orthorhombic C$_2$CsI$_3$N$_2$ (Pmmn) by r²SCAN+rVV10 → elastic constant (C44) 9.1 GPa, elastic constant (C55) 2.6 GPa, elastic constant (C66) 2.7 GPa
monoclinic AlCuFeO$_4$ (P2$_1$) by r²SCAN+U → elastic constant (C11) 352 GPa, elastic constant (C12) 160 GPa, elastic constant (C13) 118 GPa, elastic constant (C22) 209 GPa, elastic constant (C23) 204 GPa, elastic constant (C33) 306 GPa
Pd3Ge (Pnma) by DFT-r2SCAN → elastic constant (C44) 64.5 GPa, elastic constant (C55) 35.0 GPa, elastic constant (C66) 53.0 GPa
C12H20N2O6 (P-1) by r²SCAN+rVV10 → elastic constant (C24) 8.1 GPa, elastic constant (C25) 9.9 GPa, elastic constant (C26) 7.7 GPa, elastic constant (C34) 5.5 GPa, elastic constant (C35) -2.3 GPa, elastic constant (C36) 4.1 GPa
Y3MnIn3Ge2 (No. 189) by DFT-r2SCAN → elastic constant (C11) 127 GPa, elastic constant (C12) 46.7 GPa, elastic constant (C13) 50.7 GPa, elastic constant (C33) 135 GPa, elastic constant (C44) 61.0 GPa
triclinic Ga$_2$SeTe$_3$Zn (P1) by r²SCAN+rVV10 → elastic constant (C44) 33.2 GPa, elastic constant (C55) 33.2 GPa, elastic constant (C66) 32.5 GPa, elastic constant (C14) 0.3 GPa, elastic constant (C15) -4.2 GPa, elastic constant (C16) 3.3 GPa
monoclinic Ba$_3$MgSr (C2/m) by DFT-r2SCAN → elastic constant (C11) 18.4 GPa, elastic constant (C12) 5.4 GPa, elastic constant (C13) 7.5 GPa, elastic constant (C22) 18.7 GPa, elastic constant (C23) 7.7 GPa, elastic constant (C33) 15.5 GPa
Y5Pd2Al4 (Pbam) by DFT-r2SCAN → elastic constant (C11) 111 GPa, elastic constant (C12) 53.7 GPa, elastic constant (C13) 56.3 GPa, elastic constant (C22) 136 GPa, elastic constant (C23) 54.6 GPa, elastic constant (C33) 108 GPa
triclinic FeMn$_2$O$_6$Sn (P1) by r²SCAN+U → elastic constant (C45) -1.2 GPa, elastic constant (C46) -11.0 GPa, elastic constant (C56) -10.8 GPa
monoclinic IrLa$_4$Pt$_2$ (C2/m) by DFT-r2SCAN → elastic constant (C44) 17.3 GPa, elastic constant (C55) 8.9 GPa, elastic constant (C66) 22.4 GPa, elastic constant (C35) 5.9 GPa
SrAu2Ga2 (P4/nmm) by DFT-r2SCAN → elastic constant (C11) 120 GPa, elastic constant (C12) 36.5 GPa, elastic constant (C13) 70.6 GPa, elastic constant (C33) 107 GPa, elastic constant (C44) 27.1 GPa, elastic constant (C66) 17.4 GPa
orthorhombic Cu$_2$Mg$_5$Sr (Immm) by DFT-r2SCAN → elastic constant (C11) 53.5 GPa, elastic constant (C12) 32.5 GPa, elastic constant (C13) 33.9 GPa, elastic constant (C22) 76.5 GPa, elastic constant (C23) 25.0 GPa, elastic constant (C33) 61.6 GPa
Ag2AuIn (I4/mmm) by DFT-r2SCAN → elastic constant (C11) 123 GPa, elastic constant (C12) 111 GPa, elastic constant (C13) 83.9 GPa, elastic constant (C33) 121 GPa, elastic constant (C44) 31.2 GPa, elastic constant (C66) 48.5 GPa
YCl3 (C2/m) by r²SCAN+rVV10 → elastic constant (C11) 29.3 GPa, elastic constant (C12) 16.6 GPa, elastic constant (C13) 4.2 GPa, elastic constant (C22) 30.4 GPa, elastic constant (C23) 3.9 GPa, elastic constant (C33) 16.9 GPa
orthorhombic AuRb$_2$S$_4$Sb (Pbcm) by r²SCAN+rVV10 → elastic constant (C44) 6.2 GPa, elastic constant (C55) -0.1 GPa, elastic constant (C66) 0.5 GPa
2H-CuGaO2 (P63/mmc) by DFT-r2SCAN → elastic constant (C11) 261 GPa, elastic constant (C12) 92.5 GPa, elastic constant (C13) 106 GPa, elastic constant (C33) 516 GPa, elastic constant (C44) 32.8 GPa
orthorhombic B$_6$Ni$_2$Y (Immm) by DFT-r2SCAN → elastic constant (C44) 129 GPa, elastic constant (C55) 117 GPa, elastic constant (C66) 127 GPa
orthorhombic ordered Sn$_2$SbTe$_{0.5}$Se$_{0.5}$ (Fmm2) by r²SCAN+rVV10 → elastic constant (C11) 75.7 GPa, elastic constant (C12) 26.3 GPa, elastic constant (C13) 43.5 GPa, elastic constant (C22) 103 GPa, elastic constant (C23) 25.1 GPa, elastic constant (C33) 66.5 GPa
orthorhombic GaS$_2$Y$_4$ (Cmcm) by DFT-r2SCAN → elastic constant (C44) 28.6 GPa, elastic constant (C55) 43.8 GPa, elastic constant (C66) 70.4 GPa
tetragonal Al$_2$Pd$_3$Zn (P4/mmm) by DFT-r2SCAN → elastic constant (C11) 196 GPa, elastic constant (C12) 152 GPa, elastic constant (C13) 152 GPa, elastic constant (C33) 185 GPa, elastic constant (C44) 88.6 GPa, elastic constant (C66) 86.1 GPa
orthorhombic Ag$_2$BaGaSn (Imm2) by DFT-r2SCAN → elastic constant (C11) 82.1 GPa, elastic constant (C12) 20.7 GPa, elastic constant (C13) 50.7 GPa, elastic constant (C22) 94.8 GPa, elastic constant (C23) 43.2 GPa, elastic constant (C33) 78.7 GPa
Ba5GeBi2 (Pnma) by r²SCAN+rVV10 → elastic constant (C44) 20.9 GPa, elastic constant (C55) 13.7 GPa, elastic constant (C66) 20.4 GPa
triclinic Mn$_5$NbO$_{24}$P$_6$ (P1) by r²SCAN+U → elastic constant (C45) 6.1 GPa, elastic constant (C46) 0.7 GPa, elastic constant (C56) 2.4 GPa
La7CoPt4 (Cm) by DFT-r2SCAN → elastic constant (C46) 2.4 GPa